DFT-r2SCAN predicts that Pd₆ZnBi (P4/mmm) has a Pd 4d contribution to N(E_F) in states per eV per Pd atom of 0.79, a Zn 3d contribution to N(E_F) in states per eV per Zn atom of 0.009, a Bi 6s contribution to N(E_F) in states per eV per Bi atom of 0.028 and a Bi 6p contribution to N(E_F) in states per eV per Bi atom of 0.26.
DFT-r2SCAN predicts that Ca₆RhAu₂ (P6̄2m) has a Ca 3d contribution to N(E_F) in states per eV per Ca atom of 0.27, a Rh 4d contribution to N(E_F) in states per eV per Rh atom of 0.18 and an Au 5d contribution to N(E_F) in states per eV per Au atom of 0.024.
DFT-r2SCAN gives Zr₂CuSi₂ (C2/m) a Zr 4d contribution to N(E_F) in states per eV per Zr atom of 0.77, a Cu 3d contribution to N(E_F) in states per eV per Cu atom of 0.12 and a Si 3p contribution to N(E_F) in states per eV per Si atom of 0.14.
DFT-r2SCAN predicts that LuPtGa (Pnma) has a Lu 5d contribution to N(E_F) in states per eV per Lu atom of 0.50, a Lu 4f contribution to N(E_F) in states per eV per Lu atom of 0.003, a Pt 5d contribution to N(E_F) in states per eV per Pt atom of 0.20, a Ga 4s contribution to N(E_F) in states per eV per Ga atom of 0.041 and a Ga 4p contribution to N(E_F) in states per eV per Ga atom of 0.46.
DFT-r2SCAN gives Ni₃AuSi₆ (R3̄m) a Ni 3d contribution to N(E_F) in states per eV per Ni atom of 0.11, an Au 5d contribution to N(E_F) in states per eV per Au atom of 0.077 and a Si 3p contribution to N(E_F) in states per eV per Si atom of 0.12.
r2SCAN+rVV10 gives ZnC (P6₃/mmc) a Zn 3d contribution to N(E_F) in states per eV per Zn atom of 0.005 and a C 2p contribution to N(E_F) in states per eV per C atom of 0.039.
DFT-r2SCAN predicts that Hf₃Zr₃MnBi₂ (P6̄2m) has a Hf 5d contribution to N(E_F) in states per eV per Hf atom of 0.50, a Zr 4d contribution to N(E_F) in states per eV per Zr atom of 0.61, a Mn 3d contribution to N(E_F) in states per eV per Mn atom of 0.47, a Bi 6s contribution to N(E_F) in states per eV per Bi atom of 0.003 and a Bi 6p contribution to N(E_F) in states per eV per Bi atom of 0.050.
DFT-r2SCAN predicts that ThRh₂Si₂ (I4/mmm) has a Th 6d contribution to N(E_F) in states per eV per Th atom of 0.62, a Th 5f contribution to N(E_F) in states per eV per Th atom of 0.23, a Rh 4d contribution to N(E_F) in states per eV per Rh atom of 0.60 and a Si 3p contribution to N(E_F) in states per eV per Si atom of 0.24.
DFT-r2SCAN gives HoCo2Si2 (I4/mmm) a Ho 5d contribution to N(E_F) in states per eV per Ho atom of 0.44, a Co 3d contribution to N(E_F) in states per eV per Co atom of 0.56 and a Si 3p contribution to N(E_F) in states per eV per Si atom of 0.17.
DFT-r2SCAN predicts that TiRuIrPt (Pmmm) has a Ti 3d contribution to N(E_F) in states per eV per Ti atom of 0.50, a Ru 4d contribution to N(E_F) in states per eV per Ru atom of 1.26, an Ir 5d contribution to N(E_F) in states per eV per Ir atom of 0.59 and a Pt 5d contribution to N(E_F) in states per eV per Pt atom of 0.29.
DFT-r2SCAN predicts that Sc₆RuIn₅ (Cmmm) has a Sc 3d contribution to N(E_F) in states per eV per Sc atom of 0.61, a Ru 4d contribution to N(E_F) in states per eV per Ru atom of 0.49, an In 5s contribution to N(E_F) in states per eV per In atom of 0.026 and an In 5p contribution to N(E_F) in states per eV per In atom of 0.13.
DFT-r2SCAN gives VAl₂ (I4₁/amd) a V 3d contribution to N(E_F) in states per eV per V atom of 1.04 and an Al 3p contribution to N(E_F) in states per eV per Al atom of 0.10.
DFT-r2SCAN gives Sr₂Ag₃Zn₄Ga (P4̄m2) a Sr 4d contribution to N(E_F) in states per eV per Sr atom of 0.75, an Ag 4d contribution to N(E_F) in states per eV per Ag atom of 0.042, a Zn 3d contribution to N(E_F) in states per eV per Zn atom of 0.007, a Ga 4s contribution to N(E_F) in states per eV per Ga atom of 0.042 and a Ga 4p contribution to N(E_F) in states per eV per Ga atom of 0.60.
DFT-r2SCAN predicts that Zr₂Ta₃Fe (P6₃/mmc) has a Zr 4d contribution to N(E_F) in states per eV per Zr atom of 0.54, a Ta 5d contribution to N(E_F) in states per eV per Ta atom of 0.72 and a Fe 3d contribution to N(E_F) in states per eV per Fe atom of 0.44.
DFT-r2SCAN predicts that La₃CuZn (Cmcm) has a La 5d contribution to N(E_F) in states per eV per La atom of 1.14, a La 4f contribution to N(E_F) in states per eV per La atom of 0.10, a Cu 3d contribution to N(E_F) in states per eV per Cu atom of 0.19 and a Zn 3d contribution to N(E_F) in states per eV per Zn atom of 0.019.
r2SCAN+rVV10 predicts that SrCaCuSb₂ (Cmc2₁) has a Sr 4d contribution to N(E_F) in states per eV per Sr atom of 0.31, a Ca 3d contribution to N(E_F) in states per eV per Ca atom of 0.21, a Cu 3d contribution to N(E_F) in states per eV per Cu atom of 0.36, a Sb 5s contribution to N(E_F) in states per eV per Sb atom of 0.013 and a Sb 5p contribution to N(E_F) in states per eV per Sb atom of 0.83.
DFT-r2SCAN predicts that Au2TiIn (Fm-3m) has an Au 5d contribution to N(E_F) in states per eV per Au atom of 0.069, a Ti 3d contribution to N(E_F) in states per eV per Ti atom of 1.00, an In 5s contribution to N(E_F) in states per eV per In atom of 0.012 and an In 5p contribution to N(E_F) in states per eV per In atom of 0.19.
DFT-r2SCAN gives V₆PtAl₅ (Immm) a V 3d contribution to N(E_F) in states per eV per V atom of 0.51, a Pt 5d contribution to N(E_F) in states per eV per Pt atom of 0.14 and an Al 3p contribution to N(E_F) in states per eV per Al atom of 0.11.
DFT-r2SCAN gives Nb₆VRu₅ (Cmmm) a Nb 4d contribution to N(E_F) in states per eV per Nb atom of 0.88, a V 3d contribution to N(E_F) in states per eV per V atom of 0.32 and a Ru 4d contribution to N(E_F) in states per eV per Ru atom of 0.71.
DFT-r2SCAN predicts that Ca₃Ag₆In₅ (Immm) has a Ca 3d contribution to N(E_F) in states per eV per Ca atom of 0.38, an Ag 4d contribution to N(E_F) in states per eV per Ag atom of 0.058, an In 5s contribution to N(E_F) in states per eV per In atom of 0.061 and an In 5p contribution to N(E_F) in states per eV per In atom of 0.62.
DFT-r2SCAN gives Ni3ZnB (P63/mmc) a Ni 3d contribution to N(E_F) in states per eV per Ni atom of 0.62, a Zn 3d contribution to N(E_F) in states per eV per Zn atom of 0.010 and a B 2p contribution to N(E_F) in states per eV per B atom of 0.31.
DFT-r2SCAN predicts that K4Pa3SnO12 (Im-3m) has a Pa 6d contribution to N(E_F) in states per eV per Pa atom of 0.048, a Pa 5f contribution to N(E_F) in states per eV per Pa atom of 0.30, a Sn 5s contribution to N(E_F) in states per eV per Sn atom of 0.00, a Sn 5p contribution to N(E_F) in states per eV per Sn atom of 0.009 and an O 2p contribution to N(E_F) in states per eV per O atom of 1.02.
r2SCAN+rVV10 predicts that V4SiTe8 (F-43m) has a V 3d contribution to N(E_F) in states per eV per V atom of 2.39, a Si 3p contribution to N(E_F) in states per eV per Si atom of 0.30, a Te 5s contribution to N(E_F) in states per eV per Te atom of 0.023 and a Te 5p contribution to N(E_F) in states per eV per Te atom of 0.19.
DFT-r2SCAN predicts that ScZrRhZn (F4̄3m) has a Sc 3d contribution to N(E_F) in states per eV per Sc atom of 0.56, a Zr 4d contribution to N(E_F) in states per eV per Zr atom of 1.03, a Rh 4d contribution to N(E_F) in states per eV per Rh atom of 0.37 and a Zn 3d contribution to N(E_F) in states per eV per Zn atom of 0.014.